DFT results

When Fe3PdP2 [Pmc21] is calculated with DFT-r2SCAN, the rigidity modulus is 90.5 GPa, the E is 233 GPa, the lateral contraction ratio ν is 0.29, the ρ is 7.84 g cm⁻³, the bulk modulus of elasticity is 181 GPa and the elastic anisotropy index Aᵁ is 0.05.